First-principles data

We ran r²SCAN on ScIr2Ga4 (R-3m) and found that its Sc 3d projected DOS at the Fermi level (states/eV per Sc atom) is 0.64, its Ir 5d projected DOS at the Fermi level (states/eV per Ir atom) is 0.41, its Ga 4s projected DOS at the Fermi level (states/eV per Ga atom) is 0.054 and its Ga 4p projected DOS at the Fermi level (states/eV per Ga atom) is 0.28.
When Pt2IrTe6 (C2/m) is calculated with r²SCAN+rVV10, the Pt 5d projected DOS at the Fermi level (states/eV per Pt atom) is 0.088, the Ir 5d projected DOS at the Fermi level (states/eV per Ir atom) is 0.29, the Te 5s projected DOS at the Fermi level (states/eV per Te atom) is 0.004 and the Te 5p projected DOS at the Fermi level (states/eV per Te atom) is 0.39.
We ran r²SCAN on Ag2Ga5 (R-3m) and found that its Ag 4d projected DOS at the Fermi level (states/eV per Ag atom) is 0.065, its Ga 4s projected DOS at the Fermi level (states/eV per Ga atom) is 0.13 and its Ga 4p projected DOS at the Fermi level (states/eV per Ga atom) is 0.27.
When Sc6Rh2Pd (Fmmm) is calculated with r²SCAN, the Sc 3d projected DOS at the Fermi level (states/eV per Sc atom) is 0.54, the Rh 4d projected DOS at the Fermi level (states/eV per Rh atom) is 0.29 and the Pd 4d projected DOS at the Fermi level (states/eV per Pd atom) is 0.17.
We ran r²SCAN on HfV4B2 (Cmmm) and found that its Hf 5d projected DOS at the Fermi level (states/eV per Hf atom) is 0.24, its V 3d projected DOS at the Fermi level (states/eV per V atom) is 0.71 and its B 2p projected DOS at the Fermi level (states/eV per B atom) is 0.078.
We ran r²SCAN+rVV10 on SrPdSb (I4_1md) and found that its Sr 4d projected DOS at the Fermi level (states/eV per Sr atom) is 0.21, its Pd 4d projected DOS at the Fermi level (states/eV per Pd atom) is 0.28, its Sb 5s projected DOS at the Fermi level (states/eV per Sb atom) is 0.017 and its Sb 5p projected DOS at the Fermi level (states/eV per Sb atom) is 0.54.
We ran r²SCAN on PdPt4Sb2 (P4/mmm) and found that its Pd 4d projected DOS at the Fermi level (states/eV per Pd atom) is 0.39, its Pt 5d projected DOS at the Fermi level (states/eV per Pt atom) is 0.33, its Sb 5s projected DOS at the Fermi level (states/eV per Sb atom) is 0.15 and its Sb 5p projected DOS at the Fermi level (states/eV per Sb atom) is 0.31.
When ZrIr4Si2 (Pnma) is calculated with r²SCAN, the Zr 4d projected DOS at the Fermi level (states/eV per Zr atom) is 0.62, the Ir 5d projected DOS at the Fermi level (states/eV per Ir atom) is 0.49 and the Si 3p projected DOS at the Fermi level (states/eV per Si atom) is 0.18.
We ran r²SCAN on Nd2Ni5B4 (C2/m) and found that its Nd 5d projected DOS at the Fermi level (states/eV per Nd atom) is 0.48, its Ni 3d projected DOS at the Fermi level (states/eV per Ni atom) is 0.52 and its B 2p projected DOS at the Fermi level (states/eV per B atom) is 0.25.
We ran r²SCAN on Ta5SnB2 (I4/mcm) and found that its Ta 5d projected DOS at the Fermi level (states/eV per Ta atom) is 0.46, its Sn 5s projected DOS at the Fermi level (states/eV per Sn atom) is 0.009, its Sn 5p projected DOS at the Fermi level (states/eV per Sn atom) is 0.051 and its B 2p projected DOS at the Fermi level (states/eV per B atom) is 0.083.
When Hf2ZrFe3 (P4/mmm) is calculated with r²SCAN, the Hf 5d projected DOS at the Fermi level (states/eV per Hf atom) is 0.20, the Zr 4d projected DOS at the Fermi level (states/eV per Zr atom) is 0.22 and the Fe 3d projected DOS at the Fermi level (states/eV per Fe atom) is 0.30.
We ran r²SCAN on W2Rh3Ir3 (Amm2) and found that its W 5d projected DOS at the Fermi level (states/eV per W atom) is 0.50, its Rh 4d projected DOS at the Fermi level (states/eV per Rh atom) is 0.72 and its Ir 5d projected DOS at the Fermi level (states/eV per Ir atom) is 0.53.